Computed values

formula	space group	functional	result
FeSi-type TcSi	-	r²SCAN	cell volume (Z = 4) 106.8 Å³; volume per atom 13.35 Å³
Sr2CoO2Br2	I4/mmm	r²SCAN+U+rVV10	cell volume 271.0 Å³; number of formula units Z 2; volume per atom 19.36 Å³
In32GeBi30Te	P4mm, no. 99	r²SCAN+rVV10	cell volume 1944 Å³; number of formula units Z 1
Al3N2P	I-4m2, no. 119	HSE06	cell volume 157.5 Å³; number of formula units Z 2; volume per atom 13.12 Å³
ZrNbMn2Ge2	P4mm, no. 99	PBEsol	cell volume (Z = 1) 90.82 Å³; volume per atom 15.14 Å³
MgCdZn2S4	I-4, no. 82	r²SCAN	cell volume 346.6 Å³; number of atoms in the cell 16
RuMo2Se4	P-1, no. 2	r²SCAN	cell volume 304.6 Å³; number of atoms in the cell 14; volume per atom 21.76 Å³
V2Pt2S6TeSe	Cm	rVV10	cell volume 485.2 Å³; number of formula units Z 2
Pb9As4S15	R3m	r²SCAN+rVV10	cell volume (hexagonal axes) 2135 Å³; number of formula units Z 3
YIn3N4	Pm-3m, no. 221	PET-OMAD-S (machine-learned potential)	cell volume (Z = 1) 104.9 Å³
Ba4HfRu3O12	R-3m, no. 166	r²SCAN	cell volume (hexagonal axes, 60 atoms) 840.0 Å³
CaSiN2	I-42d, no. 122	r²SCAN+D3(BJ)-ATM	cell volume 189.8 Å³; number of formula units Z 4
Er3Co2Ge4	C2/m, no. 12	r²SCAN	cell volume (Z = 2) 327.6 Å³
In5GaP2As4	Pm	MACE-MPA-0 (machine-learned potential)	cell volume 331.5 Å³; number of atoms in the cell 12
Hf2TaN3	I4/mmm, no. 139	r²SCAN	cell volume (Z = 2) 135.2 Å³
PtTe	P42/m	r²SCAN	cell volume (16 atoms) 385.1 Å³
Ba6Al4(B6O13)(B6O14)(BO3)2	P-1, no. 2	r²SCAN+D4	cell volume (114 atoms) 1417 Å³; volume per atom 12.43 Å³
NiRh5Ir6	Immm, no. 71	r²SCAN	cell volume 329.8 Å³; number of atoms in the cell 24
Ba3Zn4Ge2	C2/m, no. 12	r²SCAN	cell volume (18 atoms) 502.4 Å³
rhombohedral Sb	-	PBE	cell volume (hexagonal axes) 190.6 Å³; number of atoms in the cell 6; volume per atom 31.76 Å³
MgZnSe2	P3m1, no. 156	MACE-MPA-0 (machine-learned potential)	cell volume 102.1 Å³; number of formula units Z 1
Cs2Rb2Ag2PAs	Pm, no. 6	MACE-MPA-0 (machine-learned potential)	cell volume 277.7 Å³; number of atoms in the cell 8; volume per atom 34.71 Å³
InGaPAs	Pm, no. 6	PET-MAD-S 1.6+D3(BJ) (machine-learned potential)	cell volume 190.2 Å³; number of formula units Z 2
Y5ZnSi2	I4/mcm	r²SCAN	cell volume 801.3 Å³; number of formula units Z 4; volume per atom 25.04 Å³
KRb2Cu3AsP	R3m, no. 160	PBEsol	cell volume (hexagonal axes, Z = 3) 601.1 Å³
HgSe	C2/m, no. 12	LDA	cell volume 182.7 Å³; number of atoms in the cell 8
Nb7Ru	I4/mmm, no. 139	HISS	cell volume 273.8 Å³; number of formula units Z 2
Sc2TcSi2	P4/mbm, no. 127	r²SCAN	cell volume 166.5 Å³; number of formula units Z 2; volume per atom 16.65 Å³
Ca3Ga4Ge2	C2/m, no. 12	r²SCAN	cell volume (18 atoms) 404.1 Å³; volume per atom 22.45 Å³
Cs2La2ZnCdTe6	Amm2, no. 38	r²SCAN	cell volume (24 atoms) 969.4 Å³
Mg3Mn4Si4	Immm, no. 71	r²SCAN	cell volume 355.7 Å³; number of atoms in the cell 22
BaCuF6	P-1, no. 2	r²SCAN	cell volume (8 atoms) 107.6 Å³